DFT results

## Ir-Pd-Ni compound Ir4PdNi in Amm2
PBEsol results
cell volume: 163.9 Å³
number of formula units Z: 2

## tantalum niobium arsenide (TaNbAs2) in Pc
PBEsol results
unit cell volume: 136.6 Å³
number of formula units Z: 2

## La4O3Se3 in P2/m
MACE-MPA-0 (machine-learned potential) results
unit cell volume (10 atoms): 231.6 Å³

## CuAlSi2P4 in I-4
HSE06 results
conventional cell volume (Z = 2): 296.3 Å³

## defect chalcopyrite Ga2HgS4
PBEsol results
unit cell volume: 315.1 Å³
number of atoms in the cell: 14

## FeGeO3 clinopyroxene in C2/c
r2SCAN+U results
unit cell volume (40 atoms): 459.2 Å³
volume per atom: 11.48 Å³

## CrMoC2 in P4/mmm
MACE-MPA-0 (machine-learned potential) results
volume of the conventional unit cell: 37.73 Å³
number of atoms in the cell: 4

## Y2Ba3O5F2 in I4/mmm
SevenNet-0 (machine-learned potential) results
cell volume (Z = 2): 450.7 Å³

## Ir-Rh compound Ir4Rh in I4/m
PET-OMAD-S (machine-learned potential) results
volume of the conventional unit cell: 139.2 Å³
number of formula units Z: 2

## Ta2Te in P4/nmm
HSE06+D3(BJ) results
unit cell volume: 118.9 Å³
number of formula units Z: 2

## indium gallium arsenide (In3GaAs4) in Pmm2
r2SCAN+D3(BJ)-ATM results
unit cell volume: 213.2 Å³
number of formula units Z: 1

## Cs2TiO3 in Cmce
r2SCAN+rVV10 results
volume of the conventional unit cell: 1056 Å³
number of atoms in the cell: 48
volume per atom: 22.00 Å³

## WTaCSi in P3m1
PBE results
volume of the conventional unit cell (4 atoms): 52.85 Å³
volume per atom: 13.21 Å³

## α-VNaO3
r²SCAN results
volume of the unit cell: 554.0 Å³
number of formula units Z: 8

## Gd2O2Se in P-3m1
PBEsol results
unit-cell volume: 87.54 Å³
number of formula units Z: 1

## Si-wadeite (K2Si4O9)
r2SCAN+rVV10 results
unit cell volume: 357.0 Å³
number of formula units Z: 2